First-principles data

crystalline Ir₃Be electrode on amorphous HfO₂, with 7 interfacial O atoms per nm² by r2SCAN (remark: a learned potential made the glass; this method failed its lab check) => effective work function 5.510 eV
crystalline W₃AlN₄ electrode on amorphous Al₂O₃, with 2 interfacial O atoms per nm² by r2SCAN (remark: a learned potential made the glass; this method failed its lab check) => effective work function 4.772 eV